{"formula": "Zr3Pd4Bi3As", "sg": "I222", "xc": "GGA-PBEsol", "remark": "doubtful", "mean electronic dielectric constant ε∞": 22.06, "direction-averaged n(0)": 4.696}
{"formula": "Na3Bi2SbTe6", "sg": "C2/m", "xc": "r²SCAN", "mean electronic dielectric constant ε∞": 12.49, "direction-averaged n(0)": 3.534}
{"formula": "tetragonal Mg2CdZnSe4", "sg": "P-42m", "case": "lattice parameters set to Mg2CdZnS4 values", "xc": "PBEsol+U", "mean electronic dielectric constant ε∞": 5.883, "direction-averaged n(0)": 2.425, "optical anisotropy Δn (ne − no)": -0.027}
{"formula": "monoclinic Zn3STeSe", "sg": "Cc", "xc": "GGA-PBEsol", "remark": "doubtful", "mean electronic dielectric constant ε∞": 7.665, "direction-averaged n(0)": 2.769}
{"formula": "tetragonal ordered AgI0.5Cl0.5", "sg": "P4/mmm", "xc": "r²SCAN", "mean electronic dielectric constant ε∞": 5.417, "direction-averaged n(0)": 2.328}
{"formula": "orthorhombic Cs2Rb2K3NaS4", "sg": "Fmm2", "xc": "r²SCAN", "mean electronic dielectric constant ε∞": 3.304, "direction-averaged n(0)": 1.817}
{"formula": "orthorhombic K2Li2ZrTe4", "sg": "C222", "xc": "r²SCAN", "mean electronic dielectric constant ε∞": 4.573, "direction-averaged n(0)": 2.139}
{"formula": "cubic TlHgF3", "sg": "Pm-3m", "xc": "GGA-PBEsol", "mean electronic dielectric constant ε∞": 3.804, "absorption edge at α = 10 μm⁻¹ [eV]": 3.508, "reflectivity R(λ = 589 nm) [%]": 12.85, "refractive index at 589 nm": 2.117, "extinction coefficient k at 589 nm": 0.000, "refractive index at 193 nm": 2.005}
{"formula": "tetragonal Al2TeSe4", "sg": "I4/m", "xc": "r²SCAN", "mean electronic dielectric constant ε∞": 7.577, "direction-averaged n(0)": 2.753}
{"formula": "monoclinic Mg3BeO4", "sg": "Cm", "xc": "GGA-PBEsol", "mean electronic dielectric constant ε∞": 3.080, "direction-averaged n(0)": 1.755}
{"formula": "tetragonal MgAs2", "sg": "I4122", "xc": "GGA-PBEsol", "remark": "doubtful", "mean electronic dielectric constant ε∞": 11.92, "average lattice thermal conductivity at 300 K [W m⁻¹ K⁻¹]": 3.986, "lattice thermal conductivity perpendicular to the c axis at 300 K [W m⁻¹ K⁻¹]": 3.363, "phonon thermal conductivity along the c-axis at 300 K [W m⁻¹ K⁻¹]": 5.232, "directionally averaged lattice thermal conductivity at 300 K without isotope scattering [W m⁻¹ K⁻¹]": 4.010, "direction-averaged n(0)": 3.452}
{"formula": "tetragonal Cd2GeSiP4", "sg": "I-4", "xc": "r²SCAN", "mean electronic dielectric constant ε∞": 10.20, "direction-averaged n(0)": 3.194}
{"formula": "monoclinic Cs4AuI2Cl", "sg": "P2/m", "xc": "r²SCAN", "mean electronic dielectric constant ε∞": 2.784, "direction-averaged n(0)": 1.668}
{"formula": "hexagonal CdSe", "case": "ε_[11-20] = +0.75%, uniaxial", "experiment": "CdSe (hexagonal, P63mc): thermal conductivity 6.9 W/(m K) (single crystal, along c, undoped); unstrained CdSe (P63mc): thermal conductivity 0.063 W/(cm K) (300 K), refractive index 2.64; unstrained CdSe (hexagonal, point group 6mm, P63mc): thermal conductivity 6.2 W/(m K) (single crystal, in the basal plane, 293 K); unstrained CdSe (wurtzite, P63mc): electronic permittivity 6.1 (averaged)", "xc": "r²SCAN", "remark": "doubtful", "mean electronic dielectric constant ε∞": 6.406, "average lattice thermal conductivity at 300 K [W m⁻¹ K⁻¹]": 7.895, "lattice thermal conductivity perpendicular to the c axis at 300 K [W m⁻¹ K⁻¹]": 7.808, "phonon thermal conductivity along the c-axis at 300 K [W m⁻¹ K⁻¹]": 8.069, "directionally averaged lattice thermal conductivity at 300 K without isotope scattering [W m⁻¹ K⁻¹]": 8.081, "direction-averaged n(0)": 2.531}
{"formula": "Ag3C3N3Te2S", "sg": "Cm", "xc": "GGA-PBEsol", "remark": "doubtful: it relaxed to a cell whose proportions differ from the given one's by over 8%", "mean electronic dielectric constant ε∞": 4.197, "direction-averaged n(0)": 2.049}
{"formula": "monoclinic CsKLi2ZrSe4", "sg": "P2", "xc": "r²SCAN", "mean electronic dielectric constant ε∞": 3.779, "direction-averaged n(0)": 1.944}
{"formula": "tetragonal SrPbS2", "sg": "P4/mmm", "xc": "GGA-PBEsol", "remark": "doubtful", "mean electronic dielectric constant ε∞": 10.81, "direction-averaged n(0)": 3.287}